* intermetallic Y2PtCu3 (Pmm2, No. 25): r2SCAN mean Bader basin volume V_Bader of Y 15.3 Å3, mean Bader basin volume V_Bader of Pt 26.1 Å3, mean Bader basin volume V_Bader of Cu 18.6 Å3
* Li3AlMo2O6(AsO4)2 (P-1, No. 2), n-type conduction: HSE06 with spin–orbit coupling S (600 K, doping 1e+18 cm⁻³) -764 μV/K, S (600 K, doping 1e+19 cm⁻³) -565 μV/K, S (600 K, doping 1e+20 cm⁻³) -367 μV/K, S (600 K, doping 1e+21 cm⁻³) -171 μV/K
* potassium vanadium oxide (K3V3O8) (P-3m1, No. 164): r²SCAN+U electron effective mass for density of states calculations 18 m_0, conduction band effective density of states Nc at 300 K 1.9e+21 cm⁻³, CB1–CB2 separation within the CBM spin channel 0.57 eV, effective mass (holes) 5.0 m_0, effective hole mass for density of states calculations 9.2 m_0, hole effective density of states (Nv) at 300 K 7e+20 cm⁻³
* Cd2PAt (I-42d, No. 122): r²SCAN shifted to the HSE06 gap with spin–orbit coupling ordinary index no at 589 nm (E ⊥ c) 2.99, refractive index n in the crystallographic c direction at λ = 589 nm 2.97
* BaAgTaS4 (P21/m): r²SCAN+rVV10 calculated band gap 2.3 eV
* intermetallic RuRh2Pt (P4/mmm, No. 123): r2SCAN real part of the dielectric constant at a wavelength of 633 nm -33, optical dielectric constant (imaginary part, 633 nm) 33
* copper aluminum telluride (Cu4AlTe5) (I-4, No. 82): BEEF-vdW volume 27 Å³ per atom
* amorphous Cu55B16Zr16Co13: r2SCAN (remark: a learned potential made the glass) ρ 7.93 g/cm^3
* tetragonal PbTiO3 (P4mm): the study of doping limits (r²SCAN, against HSE06's band edges) p-type Fermi level limit above Ev 0.27 eV, n-type doping limit below the CBM 0.56 eV
* In3SbTe2 (Immm, No. 71): PBEsol (remark: without LO-TO splitting) highest optical phonon frequency at Γ 129 cm-1
* ordered W1.5Mo1.5Al (R32, No. 155): r2SCAN shortest W–Mo distance 2.48 Å, shortest Mo–Al distance 2.77 Å
* calcium cobalt rhodium boride (Ca2CoRh4B4) (Fmmm, No. 69): r2SCAN volume 13 Å³ per atom
* MgCuAgSiSe4 (I-4, No. 82): PET-OMat-S (machine-learned potential) aggregate shear-wave velocity VS 2.040 km/s, Debye temperature (elastic) 236.2 K
* MgMn3(P2O7)2 (P21/c): r²SCAN+U shifted to the HSE06 gap static index of refraction (electronic only) 1.69, ε_inf 2.85, refractive index at 589 nm 1.70, long-wavelength birefringence 0.004, birefringence at a wavelength of 589 nm 0.005, reciprocal dispersive power 66
* intermetallic CoCu8 (I4/mmm, No. 139), (100) surface, 11.3 Å film: r2SCAN surface energy per unit area 1.9 J/m2
* K3Re2OBr10 (I422, No. 97): HSE06 calculated band gap 1.3 eV